Calculated properties

YRhTe (F-43m, no. 216)
functional: WC
unit cell volume (12 atoms): 269.1 Å³

In4Al2Sb3As3 (P3m1, no. 156)
functional: DFT-PBEsol
unit cell volume: 354.1 Å³
number of atoms in the cell: 12

Sn3Cd3Se2Te4 (Cm, no. 8)
functional: rev-vdW-DF2
cell volume V (24 atoms): 684.2 Å³

Mg7Mn2O10 (C2, no. 5)
functional: DFT-HSE06
volume of the conventional unit cell: 368.6 Å³
number of formula units Z: 2

Ti2TaMoNb2C6 (C2, no. 5)
functional: DFT-r2SCAN
cell volume V (Z = 2): 256.8 Å³
volume per atom: 10.70 Å³

BaMgTe2 (Cmcm)
functional: DFT-PBEsol
unit cell volume: 568.3 Å³
number of atoms in the cell: 16

Sr2PbSnO6 (Fm-3m, no. 225)
functional: MACE-MPA-0 (machine-learned potential)
unit-cell volume (40 atoms): 593.8 Å³
volume per atom: 14.85 Å³

Nb3W2Mo (P2/m, no. 10)
functional: DFT-HSE06
cell volume: 99.54 Å³
number of formula units Z: 1